delta-titanium dihydride was studied in PBE, where its cell volume V (12 atoms) equals 86.60 Å³.
Within MACE-MPA-0 (machine-learned potential), GdCo3B2 (P6/mmm) is found to have a unit cell volume (Z = 1) of 65.59 Å³.
Within PBEsol, Ti3Co3Si2Ge (P-6) is found to have a volume of the conventional unit cell of 114.8 Å³ and a number of atoms in the cell of 9.
R8 Ge (R-3) was studied in GFN1-xTB (tight binding), where its volume of the conventional unit cell (hexagonal axes) equals 538.2 Å³, its number of atoms in the cell equals 24 and its volume per atom equals 22.43 Å³.
HgBe4TeSe3 (P3m1) was studied in r2SCAN, where its unit-cell volume (9 atoms) equals 182.3 Å³ and its volume per atom equals 20.26 Å³.
indium(III) antimonide (R-3m) was studied in r²SCAN+rVV10, where its cell volume (hexagonal axes, Z = 18) equals 1220 Å³ and its volume per atom equals 33.90 Å³.
Within r2SCAN, Ba2Sc2CuAgSe6 (Pm) is found to have a conventional cell volume of 308.5 Å³ and a number of atoms in the cell of 12.
Within r2SCAN, Ti7B10C2 (R-3m) is found to have a volume of the conventional unit cell (hexagonal axes) of 505.0 Å³ and a number of formula units Z of 3.
CdHgSe2 (P3m1) was studied in Stillinger-Weber (force field), where its volume of the conventional unit cell (4 atoms) equals 111.7 Å³.
YZr2Ni9 (R-3m) was studied in N12, where its unit cell volume (hexagonal axes) equals 476.7 Å³, its number of formula units Z equals 3 and its volume per atom equals 13.24 Å³.
Within revPBE+D3, niobium tin carbide MAX phase is found to have a conventional cell volume (Z = 2) of 122.1 Å³ and a volume per atom of 15.26 Å³.
Within PBEsol, Co (Fm-3m) is found to have a unit cell volume (4 atoms) of 41.77 Å³.
Within r²SCAN+rVV10, AgSbS16F6 (C2/c) is found to have a cell volume V (96 atoms) of 2033 Å³.
zinc phosphorus trisulfide (C2/m) was studied in OFR2, where its conventional cell volume (20 atoms) equals 400.2 Å³.
Within HSE06, Pb3CdSnS5 (R3m) is found to have a cell volume V (hexagonal axes) of 744.1 Å³ and a number of atoms in the cell of 30.
Tl2CdPbS4 (P4/nbm) was studied in r2SCAN, where its volume of the unit cell (Z = 2) equals 423.5 Å³ and its volume per atom equals 26.47 Å³.